Simulation summary

Formula, Symmetry, System, Functional, Result
GaS, C2/m, -, r²SCAN+rVV10, vibrational Helmholtz free energy at 50 K 40 meV per atom; vibrational Helmholtz free energy at 100 K 37 meV per atom; vibrational Helmholtz free energy at 200 K 22 meV per atom; vibrational Helmholtz free energy at 298 K -3 meV per atom; vibrational Helmholtz free energy at 600 K -121 meV per atom; vibrational Helmholtz free energy at 1000 K -337 meV per atom
Mg3ZnO4, P4/mmm, holes, HSE06 + SOC, Seebeck coefficient at 900 K and a carrier concentration of 1e+18 cm⁻³ 702 μV/K; Seebeck coefficient at 900 K and a carrier concentration of 1e+19 cm⁻³ 504 μV/K; Seebeck coefficient at 900 K and a carrier concentration of 1e+20 cm⁻³ 305 μV/K; Seebeck coefficient at 900 K and a carrier concentration of 1e+21 cm⁻³ 115 μV/K
Co2InSnO6, R3, -, HSE, theoretical energy gap 3.21 eV
silver bismuth tungstate, "I-4, no. 82", T/K = 300, r²SCAN, 50% thermal conductivity accumulation frequency 46 1/cm; 90% thermal conductivity accumulation frequency 306 1/cm
V3Ga2C2, P63/mmc, (10-10) surface, r²SCAN, work function φ 4.26 eV
Ta2NiGa3, "P63/mmc, no. 194", -, r²SCAN, electron occupation of the 5d subshell per tantalum atom 4.1; occupied Ta 5d band center relative to the Fermi level -2.19 eV; electron occupation of the 3d subshell per nickel atom 8.8; occupied Ni 3d band center relative to the Fermi level -2.19 eV; electron occupation of the 4s subshell per gallium atom 0.9; occupied Ga 4s band center relative to the Fermi level -7.95 eV
Ti4RhN2, "Cmcm, no. 63", -, r²SCAN, rhodium electric field gradient (Vzz) -9.17 ×10²¹ V/m²; (Vxx − Vyy)/Vzz at the Rh site 0.80; nitrogen electric field gradient (Vzz) 0.09 ×10²¹ V/m²; (Vxx − Vyy)/Vzz at the N site 0.42; magnitude of the N quadrupole coupling constant 0.044 MHz; position of the highest-frequency peak in the nitrogen NQR spectrum 0.038 MHz
Zn3In2F8, "C2/m, no. 12", -, r²SCAN+rVV10, me* 0.76 m_0